DFT results

Compound, Space group, Case, expt., Functional, Theoretical minimum vertical band gap [eV]
CaSrBiAsO6, R3, -, -, HISS+SOC, 4.209
K2LiAg3V2O8, P-4, -2% biaxial strain in the (001) plane, -, GW (G0W0@r²SCAN), 3.449
YHgNS, R-3m, -, -, r²SCAN+D3(BJ), 0.309
Pb2Cd2SSe3, R3m, on the lattice of Sn2Cd2SSe3, -, optB88-vdW, 0.663
Sc2PbTiO6, R3, +3.6% biaxial strain in the (0001) plane, -, DD-r²SCANH, 4.240
InGa2Al3As4Sb2, Cm, +1.5% uniaxial strain along [100], -, HSE06, 0.774
Ba2CN2O, R-3m, on the lattice of Sr2CN2O, -, HSE06, 3.767
Ba6PtS5, C2/m, -, -, HSE12s+SOC, 3.147
Cd7PbS7Se, R3m, -, -, HSE06, 1.944
ordered Al0.75Ga0.25O, P1, -, -, HSE12, 4.029
ordered In0.5Ga0.5As, Cm, "+1.5% biaxial strain in the (001) plane, other dimensions held", "In0.5Ga0.5As (alloy, F-43m): band gap = 0.72 eV (polycrystal, 300 K, direct, n = 5e16 to 2.5e18 cm-3, photoconductivity)", r²SCAN+rVV10, 0.215
ordered Ba0.75Sr0.25C2, C2, +5.4% shear strain between [100] and [010], -, DD-RSH-CAM+SOC, 4.890